First-principles data

Crystal & Space group & Case & Theory & Volume per atom [Å3/atom] \\
\hline
Ta$_{3}$W$_{13}$ & Amm2 & at 2.5 GPa & GGA-PBEsol & 15.9 \\